1. Y₃Ni₆Al₂ [Im3̄m], neutral Y vacancy defect, Y-rich growth conditions: r²SCAN defect formation energy 3.37 eV
2. MnRu₂Ir₅ [I4/mmm]: r²SCAN CIELAB lightness L* 88, CIELAB a* 0.00, colour coordinate b* 1, metric chroma C*_ab 1